* Br8 Cs1 Fe2 Li1 (C2/m, No. 12): HSE06 size of the largest magnetic moment inside any iron atomic sphere 3.93 μB, size of the largest magnetic moment inside any bromine atomic sphere 0.14 μB
* NaO3 (Imm2): r2SCAN spacing between the uppermost valence band and the next one of like spin 0.81 eV
* Ti3Fe2Cu (P4/mmm): r2SCAN theoretical energy gap 0.00 eV
* tungsten aluminium boride MAB phase: r2SCAN ρ(300 K) 20.0 μΩ·cm
* Mg<sub>0.5</sub>Pd<sub>0.5</sub>F<sub>2</sub> (P4<sub>2</sub>/mnm, No. 136), random solid solution: r2SCAN ΔH<sub>mix</sub> 28.9 meV/atom, ΔH<sub>mix</sub>/[x(1 − x)] 0.346 eV per shared site, net spin magnetic moment per atom 0.00 μ_B/atom, ρ 4.59 g cm⁻³, V/V<sub>Vegard</sub> − 1 0.8 %
* CdSe/Zn<sub>0.625</sub>Mg<sub>0.375</sub>S<sub>0.1875</sub>Te<sub>0.8125</sub> interface on CdSe(001): HSE06 with spin–orbit coupling conduction band offset (Zn<sub>0.625</sub>Mg<sub>0.375</sub>S<sub>0.1875</sub>Te<sub>0.8125</sub> relative to CdSe) 1.12 eV, valence band offset (CdSe relative to Zn<sub>0.625</sub>Mg<sub>0.375</sub>S<sub>0.1875</sub>Te<sub>0.8125</sub>) -0.410 eV, theoretical band gap E<sub>g</sub> of CdSe 1.39 eV, theoretical band gap E<sub>g</sub> of Zn<sub>0.625</sub>Mg<sub>0.375</sub>S<sub>0.1875</sub>Te<sub>0.8125</sub> 2.09 eV
* Se4 Te3 (C2/m, No. 12): r²SCAN+rVV10 D(E<sub>F</sub>) with spin-orbit interaction 0.29 per eV per atom
* Bi2Te2Se on GaSe: HSE06 with r²SCAN's spin-orbit shift theoretical band gap E<sub>g</sub> of GaSe 2.98 eV
* Ca2 Si3 Zn1 (Imm2, No. 44): r2SCAN ΔH<sub>f</sub> -0.46 eV/atom
* Al4 Fe1 Mn1 (P4/mmm, No. 123): PBEsol+DMFT at 600 K with a fixed double counting, paramagnetic DMFT gap in the paramagnetic phase 0.0 eV, ratio of the DMFT effective mass to the band mass 2.82, DMFT electronic specific heat coefficient per formula unit 40.1 mJ/(mol K²), largest instantaneous local magnetic moment along one axis from DMFT 2.35 μB, largest long-lived local moment along one axis in paramagnetic DMFT 1.48 μB
* Ba1 O7 Si2 Zn2 (Cmcm, No. 63), Zn vacancy defect (VZn), at the allowed chemical potentials that minimize its formation energy: r²SCAN with HSE06 band edges (remark: further charges may be stable) E<sub>f</sub>(q = +2, E<sub>F</sub> = E<sub>VBM</sub>) 4.43 eV, E<sub>f</sub>(q = +1, E<sub>F</sub> = E<sub>VBM</sub>) 5.09 eV, E<sub>f</sub>(q = 0, E<sub>F</sub> = E<sub>VBM</sub>) 5.59 eV, E<sub>f</sub>(q = -1, E<sub>F</sub> = E<sub>VBM</sub>) 5.73 eV, E<sub>f</sub>(q = -2, E<sub>F</sub> = E<sub>VBM</sub>) 7.98 eV
* Fe3 Ga2 Nb1 (C2/m, No. 12): r2SCAN theoretical energy gap 0.00 eV
* Ca1 Ir1 O6 Si1 (P-31c, No. 163): r²SCAN shifted to the HSE06 gap real part of the refractive index at 589 nm with the electric field perpendicular to c 3.55, n (E ∥ c, λ = 589 nm) 2.30
* chalcopyrite-type zinc germanium diphosphide: vdW-DF2 ΔH<sub>f</sub> -0.24 eV/atom [expt.: formation enthalpy -96.7 kJ/mol]
* chalcopyrite silver aluminum ditelluride: r²SCAN+rVV10, averaged at 300 K average effective mass of holes 0.57 m_0
* Br2 Cd1 Cl2 K2 (C2/m, No. 12): PBEsol+D3 (remark: doubtful: it includes the strain energy of another functional's geometry) energy of mixing ΔE<sub>mix</sub> (reference states: K<sub>2</sub>CdBr<sub>4</sub> and K<sub>2</sub>CdCl<sub>4</sub>, both in space group C2/m) 5.821 meV/atom